Simulation summary

Within DFT-PBEsol, TiNiIn [P63/mmc] is found to have a formation energy per atom of -0.29 eV/atom.
CaFeZr<sub>2</sub>N<sub>4</sub> [Cmcm, orthorhombic] was studied in DFT-HSE06, where its calculated energy gap equals 0.00 eV.
Within DFT-r2SCAN, SrCu(SeO4)2 [P-1] is found to have a distance to the convex hull of 65 meV atom⁻¹, an atomization energy per atom of 4.00 eV/atom and a ρ of 4.69 g/cm³.
Ce<sub>2</sub>Rh<sub>3</sub>Sn<sub>5</sub> [Cmc2<sub>1</sub>, orthorhombic] was studied in DFT-r2SCAN, where its magnetic moment per atom equals 0.00 Bohr magnetons per atom.
Sr2Zn2O2TeSe [P3m1] was studied in r²SCAN shifted to the HSE06 gap + SOC, where its long-wavelength refractive index equals 2.26, its electronic part of the relative permittivity (ε<sub>el</sub>) equals 5.11, its optical constant n at 589 nm equals 2.39, its static electronic birefringence equals 0.181, its double refraction for 589 nm light equals 0.237 and its optical absorption edge at 1 μm⁻¹ (direct transitions only) equals 3.10 eV.
ordered Cd<sub>0.875</sub>Zn<sub>0.125</sub>Te [F-43m, cubic] was studied in GW (G0W0@r²SCAN), where its calculated energy gap equals 1.80 eV.
Ni5Pd4 [I4/mmm] was studied in DFT-r2SCAN, where its ρ equals 10.49 g/cm³, its ΔE vs. competing phases equals 31 meV atom⁻¹, its atomization energy per atom equals 4.39 eV/atom and its density of states at the Fermi level equals 1.12 per eV per atom.
K<sub>2</sub>Co(CO<sub>3</sub>)<sub>2</sub>·4H<sub>2</sub>O [P2<sub>1</sub>/c, monoclinic] was studied in r²SCAN+U+rVV10, where its modulus of rigidity (G) equals 10.8 GPa, its Young's modulus E equals 29.3 GPa, its ν equals 0.35, its ρ equals 2.39 g/cm³, its bulk modulus −V(∂P/∂V) equals 29.3 GPa and its universal anisotropy factor A<sub>U</sub> equals 1.5.